HSE12 gives tetragonal EuCu2Ga2 (P4/nmm) (remark: another spin order may be lower) a magnetic moment of 7.22 μB/formula unit.
r2SCAN+U+rVV10 gives orthorhombic RbNaMn2O4 (Pmn21) a net moment of 0.00 μB per formula unit.
r2SCAN gives cubic ScTiPd6 (Fm-3m) a total magnetic moment per formula unit of 0.00 μB.
r2SCAN0 predicts that cubic GdIn3 (Pm-3m) (remark: in its own antiferromagnetic order) has a total spin moment of 0.00 μB per formula unit.
r2SCAN predicts that GdLuY2RuBr5 (P42/nnm) (remark: the magnetic order is undecided) has a magnetic moment of 0.00 μB/formula unit.
HSE06+D3 predicts that cubic TlYSe2 (Fd-3m) has a net moment of 0.00 μB/formula unit.
PBE+U predicts that tetragonal Rb5Fe2NiO6 (I-42d) (remark: another spin order may be lower) has a net magnetic moment of 5.00 μB per formula unit.
PBEsol+SOC predicts that tetragonal Ce2Pd2In (P4/mbm) (remark: doubtful) has a net moment of 0.04 μB/formula unit.